Simulation summary

Zn2Pt2Pd5 in Cc, no. 9 by DFT-r2SCAN -> calculated band gap Eg 0.0 eV